Simulation summary

formula  symmetry  theory  result
BeGeV2O8  P-4  DFT-r2SCAN  unit cell volume 204.1 Å³; number of atoms in the cell 12
NiAgAl4  P4/mmm  SevenNet-l3i5 (machine-learned potential)  unit cell volume (Z = 1) 103.1 Å³
BaSrOSe  P4/mmm  DFT-PBE  unit cell volume 110.7 Å³; number of formula units Z 1; volume per atom 27.68 Å³
CuGaSe2  P42/m  DFT-PBEsol  unit cell volume (8 atoms) 208.8 Å³
YAlN2  P3m1  DFT-PBEsol  unit cell volume 56.38 Å³; number of atoms in the cell 4
Tl3NpGe2Se6  C2/m  r2SCAN+rVV10  unit cell volume (24 atoms) 646.8 Å³
Tl2Fe2Br7  Cm  r2SCAN+U+rVV10  unit cell volume (22 atoms) 776.2 Å³; volume per atom 35.28 Å³
Ge2Si3  Imm2  GFN1-xTB (tight binding)  unit cell volume 457.4 Å³; number of atoms in the cell 20
Sc3NiGa3Ge2  P-62m  HSE12s+SOC  unit cell volume 151.5 Å³; number of formula units Z 1; volume per atom 16.83 Å³
Cd3Dy  I4/mmm  DFT-PBEsol  unit cell volume (8 atoms) 177.2 Å³; volume per atom 22.15 Å³
LaIr3  R-3m  revTPSS  unit cell volume (hexagonal axes, Z = 9) 653.0 Å³; volume per atom 18.14 Å³
Tl2CdTiO4  I-4  MACE-MPA-0 (machine-learned potential)  unit cell volume 313.7 Å³; number of formula units Z 2
RuGe2  C2/m  BLYP  unit cell volume 205.8 Å³; number of atoms in the cell 12
SrMg4Ni  Pmma  DFT-r2SCAN  unit cell volume (12 atoms) 286.9 Å³
AlGa3N4  P3m1  PET-OMAD-S (machine-learned potential)  unit cell volume (8 atoms) 89.25 Å³
EuAg4Sb2  R-3m  DFT-r2SCAN  unit cell volume (hexagonal axes) 478.4 Å³; number of formula units Z 3
Mg2HgZn2S5  I-4m2  DFT-PBEsol  unit cell volume 434.0 Å³; number of formula units Z 2; volume per atom 21.70 Å³
BAlAsSb  Pmm2  DFT-PBEsol  unit cell volume 82.44 Å³; number of atoms in the cell 4; volume per atom 20.61 Å³
barite (BaSO4)  -  DFT-r2SCAN  unit cell volume (Z = 4) 348.5 Å³
Co4Ni7Ir  P-1  DFT-r2SCAN  unit cell volume 131.8 Å³; number of formula units Z 1
Mn15CrO24  R-3  r2SCAN+U  unit cell volume (hexagonal axes) 1267 Å³; number of formula units Z 3
CsAgZrS3  P21/m  r2SCAN+rVV10  unit cell volume 307.7 Å³; number of atoms in the cell 12
CuSn3O4  Pmm2  PBE+D3(BJ)  unit cell volume 137.2 Å³; number of atoms in the cell 8
NaAlS2  R-3m  MACE-MPA-0 (machine-learned potential)  unit cell volume (hexagonal axes, 12 atoms) 219.2 Å³